Calculated properties

Within r²SCANh, tetragonal Ge3Si (P-4m2, no. 115) is found to have a static dielectric constant of 13.6.